Calculated properties

SrIrIn6 (Pmma, no. 51) was studied in r²SCAN, where its stiffness matrix element C44 equals 27.0 GPa, its stiffness matrix element C55 equals 28.9 GPa and its stiffness matrix element C66 equals 37.6 GPa. Within r²SCAN, Au2Al3Si5 (I-42m, no. 121) is found to have a crystal density of 5.35 g/cm3, a decomposition energy ΔE_d (compound minus competing phases) of 347 meV atom⁻¹, an energy of cohesion of 3.98 eV per atom and a Fermi-level density of states of 0.40 per eV per atom.